Calculations on Zr3CoGe2 (Pnma) with PET-OMat-S (machine-learned potential) yield a conventional cell volume of 443.3 Å³ and a number of atoms in the cell of 24.